First-principles data

Compound; Symmetry; Theory; Net magnetic moment [μB/atom]
orthorhombic Au₂GeMoO₆; C222₁; r2SCAN+rVV10; 0.00